Computed values

Task: estimate the HSE06 result for the La self-interstitial in lanthanum tantalum oxide LaTa3O9 in C2/m, No. 12 (remark: further charges may be stable).
Answer: (3+/2+) charge transition level above the VBM 3.79 eV, (3+/2+) charge transition level below the CBM 0.00 eV, (2+/+) charge transition level above the VBM 3.79 eV, (2+/+) charge transition level below the CBM 0.00 eV, (+/0) charge transition level above the VBM 3.79 eV and (+/0) charge transition level below the CBM 0.00 eV

Q: What does DD-RSH-CAM give for a vacancy on the Br sublattice in copper aluminum bromide CuAlBr4 in P-42c, No. 112?
A: The (+/0) charge transition level above the VBM is 3.28 eV, the (+/0) charge transition level below the CBM is 2.83 eV, the (0/-) charge transition level above the VBM is 3.35 eV and the (0/-) charge transition level below the CBM is 2.77 eV.

Task: estimate the DD-RSH-CAM result for a vacancy on the O sublattice in dysprosium oxide Dy2O3 in Ia-3, No. 206 (remark: 4f levels left out).
Answer: (-/2-) charge transition level above the VBM 6.79 eV and (-/2-) charge transition level below the CBM 0.12 eV

Q: What does HSE06 give for Te on the In site in In2SeTe2 in Cc, No. 9 (Wyck. 4a, frac. coords. 0.05 0.26 0.51)?
A: The (0/-) charge transition level above the VBM is 0.84 eV and the (0/-) charge transition level below the CBM is 0.85 eV.

Task: estimate the DD-RSH-CAM result for In on Cd's site in stannite Cu2CdGeSe4 in I-42m.
Answer: (+/0) charge transition level above the VBM 1.21 eV and (+/0) charge transition level below the CBM 0.00 eV

Task: estimate the HSE06 result for Tl at the Hf position in O0.6667Hf0.3333 glass (site-averaged) (remark: this method failed its lab check; a learned potential made the glass).
Answer: (-/2-) charge transition level above the VBM 3.99 eV, (-/2-) charge transition level below the CBM 1.63 eV, (2-/3-) charge transition level above the VBM 2.91 eV, (2-/3-) charge transition level below the CBM 2.70 eV, (-/3-) charge transition level above the VBM 3.45 eV and (-/3-) charge transition level below the CBM 2.17 eV

Q: What does HSE06 give for interstitial H in Ga2TeS2 in Cc?
A: The (+/-) charge transition level above the VBM is 1.66 eV and the (+/-) charge transition level below the CBM is 0.87 eV.

Task: estimate the r2SCAN with HSE06 band edges result for N vacancy in Sm2O2(CN2) in P-3m1 (remark: further charges may be stable; 4f levels left out).
Answer: (+/0) charge transition level above the VBM 4.06 eV, (+/0) charge transition level below the CBM 0.99 eV, (0/-) charge transition level above the VBM 4.56 eV, (0/-) charge transition level below the CBM 0.49 eV, (-/2-) charge transition level above the VBM 4.74 eV and (-/2-) charge transition level below the CBM 0.30 eV